DFT results

- Cu5AgZnO8 (space group No. 71): DFT-PBEsol cell volume V 379.1 Å³, number of formula units Z 2
- GeBiGaSe4 (space group No. 119): DFT-PBE volume of the conventional unit cell 356.3 Å³, number of formula units Z 2, volume per atom 25.45 Å³
- NbWS2Se2 (space group P-6m2): PBE+D3(BJ) volume of the unit cell (Z = 1) 115.1 Å³
- Mg3CdO4 (space group Pmn21): r2SCANh volume of the unit cell 203.4 Å³, number of formula units Z 2